Computed values

[MACE-MPA-0 (machine-learned potential)] tetragonal NbNi₄ (I4/m, #87): lowest zone-center optical phonon frequency (negative if imaginary) = 157.5 cm-1
[LDA] tetragonal Hf₂Al (I4/mmm, #139): D(E) averaged from about 0.2 eV below to about 0.2 eV above E_F = 0.502 states/eV per atom, mean Fermi velocity ⟨v_F⟩ = 5.042 10⁵ m/s, Voigt–Reuss–Hill shear modulus = 40.77 GPa, VRH Young's modulus = 110.2 GPa, elastic constant C11 = 158.6 GPa, elastic constant C12 = 88.66 GPa
[r2SCAN+rVV10] Bi4MgTe7 (P-3m1): valence-band separation E_v1 − E_v2 = 0.05 eV
[r2SCAN+rVV10] SrGaBi2 (P4/mmm): bulk modulus K = 43 GPa
[AM05] triclinic Bi₂Sb₄O₈S (P1̄, #2): conduction-band effective mass = 0.57 mₑ
[r²SCAN] CrFeRu2 (Amm2): mean Cr Bader volume = 10.0 Å³, mean Fe Bader volume = 10.8 Å³, mean Ru Bader volume = 15.4 Å³
[r²SCAN] ScNi2Al3 (P6/mmm): shortest Ni–Al bond length = 2.43 Å, shortest Sc–Ni bond length = 2.70 Å, shortest Sc–Al bond length = 3.06 Å
[r2SCAN+rVV10] cubic Ta(100) on top of cubic PbTe(100): smallest cross-interface atomic separation = 2.89 Å
[r2SCAN+rVV10] ZnTe (F-43m), (100) surface: surface formation energy = 0.6 J/m2 [measured: ZnTe (F-43m): surface energy = 0.56 J/m² ((110) face, fracture energy, fracture experiments)]
[HSE06] Sn3SiGe4 (Cm): volume = 27 A^3/atom
[r²SCAN] tetragonal Ca₂Pd₃SnGe₄ (P4̄m2, #115): PDOS(E_F) of calcium 3d orbitals per eV per atom of Ca = 0.24, PDOS(E_F) of palladium 4d orbitals per eV per atom of Pd = 0.22, PDOS(E_F) of tin 5s orbitals per eV per atom of Sn = 0.035, PDOS(E_F) of tin 5p orbitals per eV per atom of Sn = 0.14, PDOS(E_F) of germanium 4s orbitals per eV per atom of Ge = 0.051, PDOS(E_F) of germanium 4p orbitals per eV per atom of Ge = 0.39
[r²SCAN] Mg3WO6 (Pa-3): m*_DOS (electrons) = 20 mₑ, CB effective density of states at room temperature = 2.2e+21 cm⁻³, energy distance from the lowest conduction band to the next = 0.00 eV, hole effective mass = 5.6 mₑ, m*_DOS,h = 12 mₑ, N_v at room temperature = 1e+21 cm⁻³